Computed values

| crystal | space group | case | functional | result |
|---|---|---|---|---|
| Nb2NiSe4 | C2/m, no. 12 | - | DFT (r2SCAN) | mean Bader basin volume V_Bader of Ni 11.6 Å^3; mean Bader basin volume V_Bader of Nb 14.1 Å^3; mean Bader basin volume V_Bader of Se 23.8 Å^3 |
| BeGaBO4 | R-3 | (0001) surface | DFT (r2SCAN) | surface ionization energy 6.94 eV |
| Sr2Sn3O8 | C2/m, no. 12 | - | DFT (r2SCAN) | ε_inf 3.41; ionic dielectric constant 5.42; real part of the refractive index 1.85; n_max − n_min 0.121; sub-bandgap reflectance 0.089; αe 20.7 Å³ per formula unit |
| C14H14F3NO3 | P-1, no. 2 | - | r2SCAN+rVV10 | number of electrons in occupied 2p states per C atom 2.6; centroid of the occupied C 2p PDOS (E_VBM = 0) -5.38 eV; number of electrons in occupied 1s states per H atom 0.7; centroid of the occupied H 1s PDOS (E_VBM = 0) -5.92 eV; number of electrons in occupied 2p states per O atom 4.5; centroid of the occupied O 2p PDOS (E_VBM = 0) -3.60 eV |
| BaSr3Cu4Sb4 | C2/m, no. 12 | - | hybrid DFT (HSE06) | cell volume per atom 27.1 Å3/atom |
| Au3Zn4Ga | P4/mmm, no. 123 | - | DFT (r2SCAN) | spectral width of the indefinite-permittivity range 0.00 eV; average imaginary part of the interband relative permittivity (800–2500 nm) 56 |
| ZrNiAg2 | Pmmn, no. 59 | - | DFT (r2SCAN) | cell volume per atom 16.9 Å3/atom |
| YbCuSb | P6_3/mmc, no. 194 | - | DFT (r2SCAN) | principal EFG component Vzz at the Cu site 5.51 ×10²¹ V/m²; copper electric field gradient (EFG) asymmetry parameter 0.00; magnitude of the Cu quadrupole coupling constant 29.3 MHz; highest-frequency Cu NQR line 14.7 MHz; principal EFG component Vzz at the Sb site -7.35 ×10²¹ V/m²; antimony electric field gradient (EFG) asymmetry parameter 0.00 |
| CrB-type ZrCo | - | (111)-oriented surface | DFT (r2SCAN) | surface energy 1.88 J m⁻² |
| Hf2RhZn | P4/mmm | - | DFT (r2SCAN) | real part of the dielectric constant at a wavelength of 633 nm 1.5; imaginary part of the dielectric function at 633 nm 21 |
| CaP2O6 | C2/c | - | r2SCAN + spin-orbit coupling | VB spin splitting 0.00 meV; spin-splitting parameter α of the valence band 0.00 eV Å; conduction-band spin splitting 0.00 meV; conduction band spin splitting parameter αc 0.00 eV Å |
| NaBaPdH3 | P6_3/mmc, no. 194 | - | DFT (r2SCAN) | hole effective mass mh* in the (001) plane 0.76 m₀; mh* along c 1.4 m₀ |